Simulation summary

tetragonal Ba2CrTiO6 [I4/mmm, No. 139] by r²SCAN+U -> mean atomic volume 12 Å^3/atom
CaGaAl [P-6m2] by DFT-r2SCAN -> mean atomic volume 23 Å^3/atom
Ti2TaMo5 [P4/mmm] by DFT-PBEsol -> mean atomic volume 16 Å^3/atom
cubic NbZrMo4 [F-43m, No. 216] by DFT-PBEsol -> mean atomic volume 17 Å^3/atom
MgSe2O5 [Pbcn] by DFT-r2SCAN -> mean atomic volume 13 Å^3/atom
orthorhombic Li4AgNI2 [Immm, No. 71] by DFT-HSE06 -> mean atomic volume 21 Å^3/atom
monoclinic ZnHf2In3 [P2/m, No. 10] by DFT-r2SCAN -> mean atomic volume 20 Å^3/atom
cubic Hf2Ni6Al5 [Pm-3, No. 200] by DFT-r2SCAN -> mean atomic volume 13 Å^3/atom